First-principles data

WC gives cubic LiZrCu₄ (No. 216) a conventional cell volume (Z = 4) of 329.2 Å³ and a volume per atom of 13.72 Å³. BEEF-vdW gives trigonal Ag₂PtCu₄Al₃ (No. 156) a conventional cell volume of 166.6 Å³ and a number of formula units Z of 1. r²SCAN gives orthorhombic Cd₃S₂Te (No. 44) a conventional cell volume (Z = 2) of 340.0 Å³. r²SCAN+rVV10 gives tetragonal ScNiC (No. 131) a conventional cell volume (Z = 2) of 77.28 Å³. GGA-PBEsol gives rhombohedral CdZnGe₂O₆ (No. 146) a conventional cell volume (hexagonal axes) of 319.3 Å³ and a number of formula units Z of 3. r²SCAN gives K2TiN2 (P-3m1) a conventional cell volume of 92.43 Å³ and a number of atoms in the cell of 5. GGA-PBEsol predicts that tetragonal SnSiS₄ (No. 82) has a conventional cell volume of 294.6 Å³, a number of atoms in the cell of 12 and a volume per atom of 24.55 Å³. GGA-PBEsol predicts that tetragonal Hg₃STe₂ (No. 119) has a conventional cell volume of 377.0 Å³ and a number of atoms in the cell of 12.